alpha-NbO2 in I41/a | r²SCAN+D3(BJ)-ATM | unit cell volume (96 atoms) 1124 Å³
I2 K2 Li1 O1 Rb1 in I4mm, #107 | rSCAN | unit cell volume (Z = 2) 487.3 Å³ | volume per atom 34.81 Å³
Ag1 In5 in P4/mmm, #123 | DFT (PBEsol) | cell volume V 142.1 Å³ | number of atoms in the cell 6 | volume per atom 23.68 Å³
CsCl-type RuTi | DFT (PBE) | unit cell volume (2 atoms) 29.24 Å³
Ca2AgAuCu2Si4 in C222 | HISS+SOC | volume of the conventional unit cell 352.0 Å³ | number of formula units Z 2
GaAlGeSiAs2 in P3m1 | DFT (r2SCAN) | unit-cell volume 268.0 Å³ | number of formula units Z 2
Ir1 Mn1 in Cmmm, #65 | DFT (PBEsol) (remark: not the ground state) | volume of the conventional unit cell (8 atoms) 99.56 Å³
Ga1 N2 Sc1 in P-4m2, #115 | PW91+SOC | volume of the unit cell (4 atoms) 52.83 Å³
S3 Se1 Sn2 in P-3m1, #164 | r²SCAN+D3(BJ) | unit cell volume 286.5 Å³ | number of atoms in the cell 12 | volume per atom 23.87 Å³
CdSe in Fm-3m | PW91 | conventional cell volume (8 atoms) 187.4 Å³
Cs3RbK2Bi2 in P3m1 | DFT (r2SCAN) | volume of the unit cell 421.1 Å³ | number of atoms in the cell 8 | volume per atom 52.64 Å³
ZnSnP2 (zinc tin phosphide) in P-4m2, #115 | DFT (r2SCAN) | cell volume V 90.28 Å³ | number of atoms in the cell 4 | volume per atom 22.57 Å³
Au1 Ca2 Cu9 in Cmmm, #65 | DFT (r2SCAN) | unit cell volume 366.7 Å³ | number of atoms in the cell 24
C5 Si4 Sn1 in I-4m2, #119 | PET-OMat-S (machine-learned potential) | cell volume 230.3 Å³ | number of formula units Z 2
As3 Ba2 Cu1 Mn3 Te1 in P4/nmm, #129 | DFT (r2SCAN) | unit cell volume 483.8 Å³ | number of formula units Z 2
Cl2 Cs4 O1 in I4/mmm, #139 | r²SCAN+rVV10 | volume of the unit cell 549.9 Å³ | number of formula units Z 2
S1 Sn1 Te1 in F-43m, #216 | hybrid DFT (HSE06) | unit cell volume 1394 Å³ | number of formula units Z 16
Bi1 La1 O6 Ti1 in P312, #149 | hybrid DFT (HSE06) | volume of the unit cell 127.7 Å³ | number of atoms in the cell 9
Ba4 O8 Sn1 Zr1 in Cmmm, #65 | DFT (r2SCAN) | volume of the conventional unit cell (28 atoms) 466.6 Å³ | volume per atom 16.67 Å³
NiAs-type nickel bismuthide in P6_3/mmc, #194 | DFT (PBE) | unit-cell volume (Z = 2) 79.56 Å³ | volume per atom 19.89 Å³
Ac1 Nb1 O6 Ra2 in C2/m, #12 | DFT (r2SCAN) | unit-cell volume (20 atoms) 347.2 Å³
MgZn4S5 in Imm2 | DFT (r2SCAN) | unit cell volume 1162 Å³ | number of formula units Z 6
Cd3 Ge1 Sr1 in I4mm, #107 | DFT (r2SCAN) | volume of the unit cell 248.3 Å³ | number of atoms in the cell 10
C4H6N2Te2Ge in Pmmn, #59 | r²SCAN+D3(BJ) | unit cell volume 493.1 Å³ | number of formula units Z 2